HSE06 predicts that Ti$_{4}$GeSi$_{3}$ (space group P2$_{1}$/m, monoclinic) has a computed band gap of 0.00 eV.